Cu2MgSiSe3S [Pmn2_1] by DFT (r2SCAN) → cell volume (16 atoms) 337.6 Å³, volume per atom 21.10 Å³
RbHg2GaTe4 [I222] by hybrid DFT (HSE06) → cell volume 622.0 Å³, number of atoms in the cell 16, volume per atom 38.88 Å³
Ti6C5N [P-3m1] by DFT (PBEsol) → cell volume 117.6 Å³, number of formula units Z 1, volume per atom 9.804 Å³
wurtzite-stannite Cu2HgGeS4 [Pmn2_1] by DFT (LDA) → cell volume 303.4 Å³, number of atoms in the cell 16
GdMg2Ni9 [R-3m] by DFT (r2SCAN) → cell volume (hexagonal axes) 470.2 Å³, number of formula units Z 3
Ba3Sb2P4 [P21/c] by DFT (r2SCAN) → cell volume 1127 Å³, number of atoms in the cell 36
In2S [C2/m] by DFT (PBEsol) → cell volume 298.5 Å³, number of formula units Z 4, volume per atom 24.88 Å³
SrZn2Ga2 [I4/mmm] by DFT (r2SCAN) → cell volume (Z = 2) 201.8 Å³, volume per atom 20.18 Å³